Calculated properties

glassy Te-Sb-Se-In (25 at.% Sb, 16 at.% Se and 10 at.% In, balance Te); r²SCAN with HSE06's shift (remark: a learned potential made the glass); refractive index at 1550 nm: 4.402